First-principles data

With r2SCAN meta-GGA, we obtain for Zr2TaCu6 (space group P6/mmm) a nearest-neighbour spacing d(Cu–Cu) of 2.45 angstrom, a nearest-neighbour spacing d(Ta–Ta) of 2.71 angstrom and a nearest-neighbour spacing d(Zr–Zr) of 2.71 angstrom. With r2SCAN meta-GGA, we obtain for EuNiPH (space group P4/nmm, No. 129) a nearest-neighbour Ni–P distance of 2.25 angstrom and a nearest-neighbour Eu–H distance of 2.36 angstrom. Calculations on Cu4HfTe4 (space group I-42m) with r2SCAN+rVV10 yield a highest lattice vibrational frequency of 228 cm^-1, a zone-center wavenumber ν<sub>LO</sub> of the highest longitudinal mode of 221 cm^-1, an average phonon wavenumber of 124 cm^-1, a Debye temperature Θ<sub>D</sub> based on the mean phonon frequency ⟨ω⟩ of 238 K, a largest phonon DOS gap of 13 cm^-1 and a zero-point energy (ZPE) of 23.1 meV/atom. With r2SCAN with HSE06 band edges, we obtain for an Al substitutional on Si (Al<sub>Si</sub>) in moganite (SiO<sub>2</sub>) (8f position, fractional coordinates 0.17, 0.25, 0.15, synthesis conditions most favouring the defect) (remark: further charges may be stable) an E<sub>form</sub> (E<sub>F</sub> at midgap) of 0.41 eV. Calculations on Cu2GeS2Te (space group Imm2) (-2% uniaxial strain along [010]) with r2SCAN meta-GGA (remark: without LO-TO splitting) yield a highest phonon wavenumber at q = 0 (without LO–TO splitting) of 382 cm^-1. Calculations on As on Si's site next to Sc on Si's site in 4H-SiC (space group P63mc) with r2SCAN meta-GGA yield a (+1/0) donor level above the valence band of -0.04 eV. Calculations on C<sub>9</sub>H<sub>11</sub>CdCl<sub>2</sub>NO<sub>6</sub> (space group P-1, No. 2) with r2SCAN+rVV10 yield an energy separation ΔE to the next valence band of 0.00 eV. With r2SCAN meta-GGA, we obtain for SrNi<sub>2</sub>Bi<sub>2</sub> (space group I4/mmm, No. 139) an E<sub>form</sub> of -0.3 eV per atom. With r2SCAN+U+rVV10, we obtain for KCaNiCl<sub>6</sub> (space group C2, No. 5) an E_above_hull of 136 meV/atom and a crystallographic density D<sub>x</sub> of 2.35 g/cm3. Calculations on Y6As5 (space group C2/m) with r2SCAN+rVV10 yield an absorptive part ε<sub>2</sub> of the interband dielectric function averaged from 800 to 2500 nm of 10. With r2SCAN meta-GGA, we obtain for Ni<sub>4</sub>IrZn<sub>3</sub> (space group Pmma, No. 51) a Fermi-level density of states of 0.73 per eV per atom. Calculations on the (1 1 2) surface plane of Ba<sub>3</sub>GeO<sub>5</sub> (space group I4/mcm, No. 140) (terminated by a half layer of Ba over O, from the bulk band edges) with HSE06 hybrid DFT yield a CBM depth below vacuum of -1.4 eV. With r2SCAN+U, we obtain for CoFe4F15 (space group P21/m) a net magnetic moment μ of 0.0 μB per atom. Calculations on C<sub>10</sub>H<sub>24</sub>N<sub>2</sub>O<sub>4</sub> (space group C2/m, No. 12) with r2SCAN+rVV10 (remark: elastically unstable) yield a 11 component of the elastic stiffness tensor in Voigt notation of 21.9 GPa, a 12 component of the elastic stiffness tensor in Voigt notation of 13.5 GPa, a 13 component of the elastic stiffness tensor in Voigt notation of 8.6 GPa, a 22 component of the elastic stiffness tensor in Voigt notation of 43.4 GPa, a 23 component of the elastic stiffness tensor in Voigt notation of 12.0 GPa and a 33 component of the elastic stiffness tensor in Voigt notation of 10.8 GPa. Calculations on SnZr3SSe7 (space group P3m1) with r2SCAN+rVV10 yield a hole effective mass (harmonic mean over directions) of 0.310 m₀. With r2SCAN meta-GGA, we obtain for SrGeF<sub>6</sub> (space group Fm-3m, No. 225) ((111)-plane biaxial strain: -1.2%) a minimum optical phonon frequency ω<sub>min</sub> at the Γ point (imaginary modes negative) of -37.61 cm^-1, a mean high-frequency relative permittivity of 1.795, a static refractive index n(0) averaged over directions of 1.340 and a birefringence (n<sub>e</sub> − n<sub>o</sub>) of 0.004.